Simulation summary

Calculations on Ti4BC in Imma with SevenNet-l3i5 (machine-learned potential) yield a unit cell volume (Z = 4) of 339.7 Å³.
Calculations on samarium praseodymium nickel phosphide (Sm2PrNi20P6) in Fm-3m, No. 225 with PBE yield a volume of the conventional unit cell of 1474 Å³ and a number of atoms in the cell of 116.
With PBEsol, we obtain for magnesium tin hafnium oxide (MgSnHfO4) in Imma, No. 74 a unit cell volume of 386.8 Å³ and a number of formula units Z of 4.
Calculations on Li2Mo2O5(SeO3)2 in Pmn21, No. 31 with HSE06+D3 yield a unit cell volume of 2568 Å³ and a number of formula units Z of 12.
Calculations on Sr4Fe2NiPtO12 in I4/mmm, No. 139 with SevenNet-l3i5 (machine-learned potential) yield a volume of the unit cell (Z = 2) of 495.6 Å³.
Calculations on barium yttrium oxide (Ba2Y2O5) in Pbam, No. 55 with r²SCAN yield a cell volume V of 323.1 Å³ and a number of atoms in the cell of 18.
Calculations on Cs2ZnCdAs2 in P-4m2 with PET-OMAD-S (machine-learned potential) yield a cell volume V of 173.9 Å³ and a number of atoms in the cell of 6.
With r2SCAN+rVV10, we obtain for chalcopyrite GaAlAs2 a conventional cell volume of 361.9 Å³ and a number of formula units Z of 4.
Calculations on sodium copper silver arsenide (Na10CuAgAs4) in P2/m, No. 10 with PBEsol yield a cell volume V (Z = 1) of 366.8 Å³.
Calculations on MgCd3STe3 in R3m, No. 160 with r2SCAN+D4 yield a cell volume (hexagonal axes, 24 atoms) of 764.4 Å³.
Calculations on zinc-blende CdSe with r²SCAN yield a unit-cell volume of 231.3 Å³ and a number of atoms in the cell of 8.
With r²SCAN, we obtain for La2Pt4AgSn3 in P-4m2 a unit-cell volume of 224.0 Å³, a number of formula units Z of 1 and a volume per atom of 22.40 Å³.
With LDA, we obtain for Sr2Ag3Al in Cm a unit cell volume (12 atoms) of 280.3 Å³.
With rev-vdW-DF2, we obtain for NbMoSeTe3 in P-6m2, No. 187 a volume of the conventional unit cell (12 atoms) of 295.0 Å³.
Calculations on GdAsO in Imm2, No. 44 with r²SCAN yield a unit cell volume of 229.0 Å³, a number of atoms in the cell of 12 and a volume per atom of 19.08 Å³.
Calculations on Sr6ZrTi3Tc2O18 in C2/m, No. 12 with r2SCAN+U yield a cell volume of 746.4 Å³ and a number of atoms in the cell of 60.
With PBEsol, we obtain for Ta2W3Ge2Si8 in Fmm2, No. 42 a unit-cell volume of 843.3 Å³ and a number of formula units Z of 4.
Calculations on YbPt3 intermetallic in Pm-3m, No. 221 with LAK yield a unit cell volume (Z = 1) of 68.83 Å³.
Calculations on magnesium molybdenum oxide (MgMoO4) in P-1, No. 2 with r²SCAN yield a unit cell volume of 212.9 Å³ and a number of formula units Z of 2.
Calculations on HfZn2Ga2 intermetallic in Cmmm, No. 65 with PBE yield a volume of the unit cell (20 atoms) of 329.4 Å³ and a volume per atom of 16.47 Å³.
Calculations on Ta3Ti2W3 intermetallic in Immm, No. 71 with HSE06 yield a cell volume V (16 atoms) of 269.7 Å³.
With r²SCAN, we obtain for TaNi6Cd intermetallic in P4/mmm, No. 123 a volume of the unit cell of 97.65 Å³ and a number of atoms in the cell of 8.
Calculations on calcium tungsten oxide (Ca2WO5) in Pnma, No. 62 with r2SCAN+rVV10 yield a cell volume of 397.8 Å³, a number of formula units Z of 4 and a volume per atom of 12.43 Å³.
With r²SCAN, we obtain for lithium magnesium tin sulfide (Li2MgSnS4) in I-4, No. 82 a conventional cell volume of 356.3 Å³ and a number of atoms in the cell of 16.